Crystal & Case & Method & Initial state part of the shift [eV] \\
\hline
1T-titanium disulfide & Ti 2p XPS peak, reference: titanium, in space group 194 & r2SCAN & 1.15 \\